{"compound": "cubic CdPbPd2", "space_group": "Fm-3m", "method": "r²SCAN+rVV10", "shear modulus [GPa]": 26, "Young's modulus [GPa]": 73}
{"compound": "ErAl2Si2", "space_group": "P-3m1", "method": "r²SCAN", "shear modulus [GPa]": 47, "Young's modulus [GPa]": 120}